Nd3O3(PO4) (#12) by r2SCAN (remark: 4f levels left out) => energy above hull (E_hull) 0.0 meV per atom, mass density 5.67 g/cc
MgPd4Au (#65) by r2SCAN => stiffness matrix element C44 77.6 GPa, stiffness matrix element C55 75.3 GPa, stiffness matrix element C66 77.2 GPa
Mo3Se4Te2 (P3m1), at 3 GPa by GW (G0W0 from r2SCAN) => calculated bandgap 1.03 eV
amorphous In0.8Y0.2O1.5 on GaN by r2SCAN with hybrid band edges (remark: a learned potential made the glass; this method failed a lab check: barrier for electrons) => conduction-band offset (In0.8Y0.2O1.5 minus GaN) -1.421 eV
CuZnIn (F-43m) by LDA => electronic density of states near the Fermi level (within about 0.2 eV) 0.315 states/eV per atom, mean Fermi velocity ⟨vF⟩ 13.12 10⁵ m/s
MgZrGa6 (P4/mmm), Hg substituting for Ga (site 2 of 2), 1 in 24 by HSE06 => substitution energy 0.40 eV
SrPt6Ga12 (#166) by r2SCAN => V/N 17.2 Å3/atom
BaZnF4 (barium zinc fluoride) (#36), missing F atom (V_F), site 4a at 0 0.47 0.36 by DD-RSH-CAM => (+/−) level relative to the valence band maximum 8.31 eV, (+/−) level's depth below the conduction band minimum 2.87 eV
MgCoSi2(010) surface (#63) by the study of adsorption in the RPA (on RPBE's orbitals and structures) => E_top − E_other for CO (RPA, most favorable other site) 0.05 eV
Cs2PbI3Br (#107) by r2SCAN+rVV10 => energy above hull (E_hull) 72 meV per atom, cohesive energy per atom 2.87 eV/atom, mass density 4.30 g/cc, E_form (SOC) -1.328 eV/atom
glassy Sc2O3/Y2O3-doped HfO2 (7.8 mol% Sc2O3 and 3.3 mol% Y2O3) by r2SCAN+rVV10 (remark: a learned potential made the glass) => ρ 8.563 g/cc, elastic modulus (E) 142.389 GPa, mean coordination of the cations 6.372, average bond distance 2.121 Å, ΔEf -3.749 eV/atom
Ru3Al2Si3 (#2), native Al interstitial (Al_i) by HSE06 => (3+/+) level relative to the valence band maximum 0.31 eV, (3+/+) level's depth below the conduction band minimum 0.29 eV
SrLa2Si2 (#127) by r2SCAN => unscreened free-carrier plasma energy ħω_p 1.90 eV, lowest plasmon energy 12.48 eV, αs (opaque sample) 52 %, daylight transmittance of a 10 nm film 29 %, hyperbolic bandwidth 0.00 eV, ⟨ε2^inter⟩ (800–2500 nm) 18
frankdicksonite (barium difluoride), substitutional Y on the Ba site (Y_Ba), in the growth that favours it most by r2SCAN with HSE06 band edges => ΔEf(q = +1) with the Fermi energy at the VBM -7.07 eV
Ca5In2Si2 (#64) by r2SCAN => unscreened free-carrier plasma energy ħω_p 2.20 eV, lowest principal unscreened plasma frequency 1.51 eV, lowest plasmon energy 11.88 eV, αs (opaque sample) 49 %, daylight transmittance of a 10 nm film 31 %, hyperbolic bandwidth 0.00 eV
GaAl3P3Sb (Amm2) by HSE06 => maximum phonon frequency at Γ (simulation cell) 436.5 1/cm
Ca7Sn3O2(010) surface (#65) by r2SCAN => E_surf 0.49 J m⁻²
Sc2ZnSn (#123) by r2SCAN => Sc–Sn nearest-neighbor distance 3.04 Å, Sc–Zn nearest-neighbor distance 3.04 Å
HfTiS6 (Pm) by r2SCAN+rVV10 and r2SCAN (remark: signs depend on the cell's orientation) => piezo constant e31 -0.03 C/m2, piezo constant e32 0.01 C/m2, piezo constant e33 0.11 C/m2, piezo constant e35 0.00 C/m2
SrRuTaO6 (P312) by r2SCAN => B0 104 GPa
La3ScP5 (#193) by HSE06 => calculated bandgap 0.00 eV
EuLuCuS3 (#63) by r2SCAN => mean Bader charge on europium atoms 1.51 e, mean Bader charge on lutetium atoms 1.95 e, mean Bader charge on copper atoms 0.39 e, mean Bader charge on sulfur atoms -1.28 e
Mg2Ni3O8 (#12), at 600 K by r2SCAN+U => phonon thermal conductivity in the a direction inside one 100 nm grain 5.5 W/m-K, lattice thermal conductivity along the b axis within a single 100 nm grain 9.7 W/m-K, κL along c in a single 100 nm grain 9.5 W/m-K
Ca2MnO4 (dicalcium manganate) (#142) by r2SCAN+U shifted to the HSE06 gap => calculated absorption onset relative to the band gap 0.22 eV, E_onset (direct absorption, α = 10/μm) 3.49 eV, direct-transition absorption coefficient α(589 nm) 0.00 per μm, ideal solar cell efficiency for a 0.5 μm thick absorber with direct absorption only 5.2 %
GdBi2O4At (P4/mmm) by r2SCAN => hole effective mass in the ab plane 0.35 mₑ
La3CePt16In4 (P-43m) by r2SCAN => formation energy -0.89 eV/atom
CdSbP (C2) by r2SCAN+rVV10 and r2SCAN => maximum longitudinal piezoelectric stress coefficient 0.24 C/m2, max. longitudinal piezo coefficient d 2.1 pC/N, maximum shear piezoelectric coefficient d 6.8 pC/N, magnitude of the hydrostatic piezoelectric coefficient dh 5.2 pC/N, max. longitudinal piezo voltage constant g 12.2 mV m/N, largest squared thickness coupling factor 0.7 %
InBSb2 (#115), +2% uniaxial strain along [100] by vdW-DF-cx => V/N 26.3 Å3/atom
NaMnBO3 (#15) by r2SCAN+U => Vzz(Na) 1.11 ×10²¹ V/m², asymmetry parameter of the electric field gradient at Na 0.19, magnitude of CQ(Na) 2.78 MHz, highest ν_NQR(Na) 1.40 MHz, Vzz(Mn) -2.22 ×10²¹ V/m², asymmetry parameter of the electric field gradient at Mn 0.81
SrCaMgAsP (Cmc21) by r2SCAN+rVV10 => rate of change of the band gap with pressure -76.9 meV/GPa, calculated derivative of the band gap with respect to ln V 3.51 eV, calculated hydrostatic deformation potential of the lowest direct gap (dE/d ln V) 2.67 eV, inverse volume compressibility 45.7 GPa
olivine-type NaErGeO4 by r2SCAN => Fröhlich α (electrons) 2.02, stabilisation energy of the electron polaron 131 meV, m*_pol (electron) 0.64 mₑ, hole Fröhlich coupling constant 6.25, averaged LO-phonon energy ELO 63 meV
Ga7AlP8 (F-43m) by r2SCAN+SOC => Seebeck coefficient at zero doping and 900 K with 1/τ(E) ∝ DOS(E) -90 μV/K